Simulation summary

compound, symmetry, method, electron count per formula unit in the interstitial region
Ba3Pd6Al2 intermetallic, No. 229, r2SCAN, 0.10
yttrium magnesium carbide Y6Mg2C, No. 12, r2SCAN, 0.66
Ba7AsS5, No. 63, r²SCAN+rVV10, 0.13
scandium indium carbide Sc6In2C, No. 225, r2SCAN, 0.66
Zr3GeC, Cmcm, r2SCAN, 0.02